* HfZrO4 in Pc, La on Zr's site next to Mg on Hf's site, an ordered alloy: HSE06 hybrid DFT (remark: the host may rearrange around La_Zr–Mg_Hf(-1)) trap level E_t − E_v (-1/-3) 1.66 eV, trap depth E_c − E_t (-1/-3) 3.93 eV
* m-hafnia, S_O-La_Hf complex: HSE06 hybrid DFT (remark: the host may rearrange around La_Hf–S_O(+3); a level of La_Hf–S_O may be missing) trap level E_t − E_v (+3/+1) 1.70 eV, trap depth E_c − E_t (+3/+1) 3.99 eV
* alpha-quartz silicon dioxide in P3_221, #154, V_Si-F_O complex: r2SCAN meta-GGA (remark: F_O–v_Si(-3) may not be converged) trap level E_t − E_v (-2/-3) 4.04 eV
* HgZnS2 in Cm, #8, S_Zn center, 2a site at (0.49, 0, 0.48): r2SCAN with HSE06 band edges (remark: further charges may be stable) trap level E_t − E_v (+3/+2) 0.13 eV, trap depth E_c − E_t (+3/+2) 1.39 eV, trap level E_t − E_v (+2/+1) 0.32 eV, trap depth E_c − E_t (+2/+1) 1.20 eV, trap level E_t − E_v (+1/0) 0.65 eV, donor ionization energy (+1/0) 0.87 eV
* Cu2MgTiS4 in I-42m, #121, H_i center: HSE06 hybrid DFT trap level E_t − E_v (+1/0) 1.13 eV, donor ionization energy (+1/0) 0.81 eV, acceptor ionization energy (0/-1) 1.43 eV, trap depth E_c − E_t (0/-1) 0.52 eV
* CuBeGaSe3 in Cm, Mg on Cu's site: r2SCAN with HSE06 band edges trap level E_t − E_v (+1/-1) 1.59 eV, trap depth E_c − E_t (+1/-1) 0.20 eV
* chalcopyrite zinc tin phosphide, P_Zn center: DD-RSH-CAM acceptor ionization energy (0/-1) 1.42 eV, trap depth E_c − E_t (0/-1) 0.33 eV
* Cu2HgSnS4 in I-42m, #121, Li_Hg center: r2SCAN with HSE06 band edges acceptor ionization energy (0/-1) 0.03 eV, trap depth E_c − E_t (0/-1) 0.66 eV
* spinel ZnSc2S4, Sc_Zn center: r2SCAN with HSE06 band edges trap level E_t − E_v (+1/0) 1.55 eV, donor ionization energy (+1/0) 0.02 eV
* SrAl2O4 in P21, Cr on Al's site, site 2a at 0.22 0.32 0.71: HSE06 hybrid DFT trap level E_t − E_v (+2/+1) 0.85 eV, trap depth E_c − E_t (+2/+1) 5.10 eV, trap level E_t − E_v (+1/0) 3.35 eV, donor ionization energy (+1/0) 2.60 eV, acceptor ionization energy (0/-1) 4.76 eV, trap depth E_c − E_t (0/-1) 1.19 eV
* K6Si2O7 in P2_1/c, #14, Ba_K center, on the 4e position, fractional coordinates 0.29, 0.53, 0.05: HSE06 hybrid DFT trap level E_t − E_v (+1/0) 5.11 eV, donor ionization energy (+1/0) 0.14 eV
* double perovskite barium indium tantalate, K_Ba center: DD-RSH-CAM trap level E_t − E_v (+1/0) 1.11 eV, donor ionization energy (+1/0) 6.04 eV, acceptor ionization energy (0/-1) 1.37 eV, trap depth E_c − E_t (0/-1) 5.78 eV
* Ge2SeS in P21/m, F on S's site: HSE06 hybrid DFT trap level E_t − E_v (+1/-1) 0.98 eV, trap depth E_c − E_t (+1/-1) 0.56 eV
* Ba13Sn8Si6As22 in I-42m, #121, As_Si center, Wyckoff 4d, x = 0, y = 0.5, z = 0.25: HSE06 hybrid DFT trap level E_t − E_v (+1/0) 1.00 eV, donor ionization energy (+1/0) 0.17 eV, acceptor ionization energy (0/-1) 1.08 eV, trap depth E_c − E_t (0/-1) 0.10 eV
* zinc-blende ZnSe in F-43m, #216, Ti_i center: r2SCAN with HSE06 band edges (remark: further charges may be stable) trap level E_t − E_v (+2/+1) 1.41 eV, trap depth E_c − E_t (+2/+1) 1.01 eV
* CaWO4 in I41/a, interstitial Ca: r2SCAN with HSE06 band edges (remark: further charges may be stable) trap level E_t − E_v (+2/+1) 3.86 eV, trap depth E_c − E_t (+2/+1) 1.82 eV, trap level E_t − E_v (+1/0) 4.55 eV
* GeSiS3 in P2_1/c, #14, V_Si center: r2SCAN+rVV10 with HSE06 band edges (remark: further charges may be stable) acceptor ionization energy (0/-1) 0.99 eV, trap depth E_c − E_t (0/-1) 1.90 eV, trap level E_t − E_v (-1/-2) 1.04 eV, trap depth E_c − E_t (-1/-2) 1.86 eV, trap level E_t − E_v (-2/-4) 2.03 eV, trap depth E_c − E_t (-2/-4) 0.87 eV
* rhombohedral bismuth iodide in R-3, #148, V_I center: HSE06 hybrid DFT (remark: further charges may be stable) trap level E_t − E_v (+1/-1) 1.75 eV, trap depth E_c − E_t (+1/-1) 1.34 eV
* zinc-blende ZnS in F-43m, Cl on S's site next to a vacancy of Zn: r2SCAN meta-GGA (remark: the host may rearrange around Cl_S–v_Zn(+1)) trap level E_t − E_v (+1/-1) 0.13 eV
* beta-silicon nitride, Si_N-P_Si complex: r2SCAN meta-GGA (remark: P_Si–Si_N(-1) can rearrange into a lower defect; P_Si–Si_N(-2) can rearrange into a lower defect; P_Si–Si_N can rearrange into a lower defect) trap level E_t − E_v (-1/-2) 4.30 eV
* diamond cubic Si in Fd-3m, B on Si's site next to N on Si's site: r2SCAN meta-GGA acceptor ionization energy (0/-1) 0.66 eV
* MgZn3S4 in P-43m, #215, V_S center: HSE06 hybrid DFT trap level E_t − E_v (+2/0) 1.89 eV, trap depth E_c − E_t (+2/0) 1.68 eV, acceptor ionization energy (0/-1) 3.24 eV, trap depth E_c − E_t (0/-1) 0.33 eV, trap level E_t − E_v (-1/-2) 3.54 eV, trap depth E_c − E_t (-1/-2) 0.03 eV
* cubic antiperovskite Ca3GeO in Pm-3m, As on Ge's site: r2SCAN with HSE06 band edges (remark: further charges may be stable) trap level E_t − E_v (+1/0) 0.48 eV, donor ionization energy (+1/0) 0.00 eV
* Ca5ZnO6 in C2/m, #12, V_O center, 8j site at (0.24, 0.34, 0.75): DD-RSH-CAM trap level E_t − E_v (+2/+1) 3.76 eV, trap depth E_c − E_t (+2/+1) 2.81 eV, trap level E_t − E_v (+1/0) 4.49 eV, donor ionization energy (+1/0) 2.08 eV